DFT results

Crystal	Symmetry	lab value	Method	RI at 589 nm (5° from the c axis)	Refractive index n along [010] at λ = 589 nm	Refractive index at 589 nm nearly normal to the bc plane
CaP2O6	C2/c	CaP2O6 (phase not stated): refractive index 1.595 (at 589 nm, in the basal plane, uniaxial form)	r2SCAN shifted to the HSE06 gap	1.55	1.59	1.59